Simulation summary

compound, space group, theory, real permittivity ε′ at 633 nm, ε″(633 nm)
ordered Sn₀.₅Ge₀.₅, #186, DFT-r2SCAN, 21, 11
Ti₅Nb₂Mo₅, #12, DFT-r2SCAN, -3.9, 25
La₂PdCu₃, #69, DFT-r2SCAN, -4.4, 7.7
Ca3Pd8In, R3m, DFT-r2SCAN, -7.9, 16